First-principles data

- CsSmS2 in R-3m, electrons: r2SCAN with spin–orbit coupling absolute Seebeck coefficient S(T = 900 K) at doping level N = 1e+18 cm⁻³ -662 uV/K, absolute Seebeck coefficient S(T = 900 K) at doping level N = 1e+19 cm⁻³ -464 uV/K, absolute Seebeck coefficient S(T = 900 K) at doping level N = 1e+20 cm⁻³ -270 uV/K, absolute Seebeck coefficient S(T = 900 K) at doping level N = 1e+21 cm⁻³ -104 uV/K